{"compound": "orthorhombic Nb3O7F", "space_group": "Cmm2, orthorhombic", "method": "DFT-r2SCAN", "unit-cell volume [Å³]": 316.8, "number of atoms in the cell": 22}
{"compound": "U3PuN4", "space_group": "Cmmm", "method": "DFT-r2SCAN", "unit-cell volume [Å³]": 238.2, "number of atoms in the cell": 16}
{"compound": "orthorhombic Ca3Ni9Zn4In2", "space_group": "Amm2, orthorhombic", "method": "DFT-r2SCAN", "unit-cell volume [Å³]": 560.9, "number of atoms in the cell": 36}
{"compound": "cubic ordered InAs0.75P0.25", "space_group": "P-43m, cubic", "method": "PET-OMat-S+D3(BJ) (machine-learned potential)", "unit-cell volume [Å³]": 222.6, "number of atoms in the cell": 8, "volume per atom [Å³]": 27.82}
{"compound": "monoclinic PNO5", "space_group": "Cc, monoclinic", "method": "r2SCAN+rVV10", "unit-cell volume (28 atoms) [Å³]": 370.2, "volume per atom [Å³]": 13.22}
{"compound": "alpha-zirconium monosilicide", "method": "PET-MAD-S 1.6 (machine-learned potential)", "unit-cell volume [Å³]": 141.6, "number of atoms in the cell": 8, "volume per atom [Å³]": 17.70}
{"compound": "monoclinic Nb4VC5", "space_group": "C2/m, monoclinic", "method": "MACE-MPA-0 (machine-learned potential)", "unit-cell volume [Å³]": 219.8, "number of formula units Z": 2}
{"compound": "tetragonal HfZrSiGeO8", "space_group": "I-4m2, tetragonal", "method": "DFT-PBE", "unit-cell volume [Å³]": 279.1, "number of formula units Z": 2}
{"compound": "monoclinic CuIn2GeO6", "space_group": "P21/c, monoclinic", "method": "r2SCAN+rVV10", "unit-cell volume (20 atoms) [Å³]": 215.6}
{"compound": "PbPtF6", "space_group": "R-3", "method": "r2SCAN+rVV10", "unit-cell volume (hexagonal axes, 24 atoms) [Å³]": 306.5, "volume per atom [Å³]": 12.77}
{"compound": "rhombohedral BaAg2Sn", "space_group": "R-3m, rhombohedral", "method": "DFT-r2SCAN", "unit-cell volume (hexagonal axes, 12 atoms) [Å³]": 343.2}
{"compound": "orthorhombic Cd3MgO4", "space_group": "Pmmm, orthorhombic", "method": "DFT-r2SCAN", "unit-cell volume [Å³]": 98.74, "number of formula units Z": 1}
{"compound": "orthorhombic nickel monoboride", "space_group": "Cmcm, orthorhombic", "method": "HSEsol", "unit-cell volume [Å³]": 61.31, "number of formula units Z": 4, "volume per atom [Å³]": 7.664}
{"compound": "4H-silicon carbide", "method": "DFT-PBE", "unit-cell volume [Å³]": 83.91, "number of formula units Z": 4}
{"compound": "cubic Zn3Al", "space_group": "Pm-3m, cubic", "method": "DFT-PBEsol", "unit-cell volume [Å³]": 59.01, "number of formula units Z": 1}
{"compound": "tetragonal Ba3Zr2O7", "space_group": "I4/mmm, tetragonal", "method": "r2SCAN+rVV10", "unit-cell volume (Z = 2) [Å³]": 382.4}
{"compound": "monoclinic ordered HgSe0.2Te0.8", "space_group": "Cm, monoclinic", "method": "DFT-PBEsol", "remark": "doubtful: it relaxed to a cell whose proportions differ from the given one's by over 8%", "unit-cell volume [Å³]": 666.8, "number of atoms in the cell": 20}
{"compound": "WC-type vanadium nitride", "space_group": "P-6m2, hexagonal", "method": "BLYP", "unit-cell volume [Å³]": 18.00, "number of atoms in the cell": 2, "volume per atom [Å³]": 8.998}
{"compound": "Mn5FeNi4", "space_group": "P4/m", "method": "DFT-r2SCAN", "unit-cell volume (10 atoms) [Å³]": 124.6}
{"compound": "InGa2Al3As4Sb2", "space_group": "Cm", "method": "DFT-r2SCAN", "unit-cell volume (Z = 2) [Å³]": 618.5}
{"compound": "SrSc2Zn9", "space_group": "R-3m", "method": "DFT-r2SCAN", "unit-cell volume (hexagonal axes) [Å³]": 621.7, "number of formula units Z": 3, "volume per atom [Å³]": 17.27}
{"compound": "monoclinic LaY2Fe4Ni5", "space_group": "C2, monoclinic", "method": "DFT-r2SCAN", "unit-cell volume [Å³]": 369.5, "number of atoms in the cell": 24}
{"compound": "monoclinic Mg2AuZn6", "space_group": "C2/m, monoclinic", "method": "DFT-r2SCAN", "unit-cell volume [Å³]": 291.4, "number of formula units Z": 2}
{"compound": "Sr4HgSn2", "space_group": "R-3m", "method": "DFT-r2SCAN", "unit-cell volume (hexagonal axes, 21 atoms) [Å³]": 777.4, "volume per atom [Å³]": 37.02}
{"compound": "L12 scandium trialuminide", "space_group": "Pm-3m, cubic", "method": "DFT-r2SCAN", "unit-cell volume [Å³]": 68.16, "number of atoms in the cell": 4}
{"compound": "monoclinic SrSnO2", "space_group": "C2/c, monoclinic", "method": "DFT-r2SCAN", "unit-cell volume (Z = 4) [Å³]": 273.0, "volume per atom [Å³]": 17.06}
{"compound": "ScAl2Sb3", "space_group": "P-6m2", "method": "PET-OMAD-S (machine-learned potential)", "unit-cell volume [Å³]": 141.1, "number of atoms in the cell": 6}
{"compound": "orthorhombic CsNa2LaBi2", "space_group": "Pmmn, orthorhombic", "method": "DFT-r2SCAN", "unit-cell volume [Å³]": 490.1, "number of formula units Z": 2, "volume per atom [Å³]": 40.84}
{"compound": "Zn5O4", "space_group": "P3m1", "method": "DFT-r2SCAN", "unit-cell volume (72 atoms) [Å³]": 889.2}
{"compound": "tetragonal BaRh2P2", "space_group": "I4/mmm, tetragonal", "method": "optB86b-vdW", "unit-cell volume [Å³]": 195.2, "number of formula units Z": 2}
{"compound": "tetragonal Sr2CaBN3", "space_group": "P4/mmm, tetragonal", "method": "DFT-r2SCAN", "unit-cell volume (7 atoms) [Å³]": 116.3}
{"compound": "trigonal Li3F2Cl", "space_group": "P-3m1, trigonal", "method": "WC", "unit-cell volume (Z = 1) [Å³]": 65.75, "volume per atom [Å³]": 10.96}